Computed values

PBEsol predicts that L12 Au3Pt (space group Pm-3m) has a volume of the unit cell (Z = 1) of 66.81 Å³ and a volume per atom of 16.70 Å³. AM05 gives pyrite-type silica a unit cell volume of 88.25 Å³ and a number of atoms in the cell of 12. PBEsol gives TaLaN2O (space group Fmmm) a unit cell volume (Z = 8) of 514.4 Å³. r2SCAN0 gives Pb2HgMgP4 (space group I-4) a unit cell volume of 416.5 Å³, a number of formula units Z of 2 and a volume per atom of 26.03 Å³.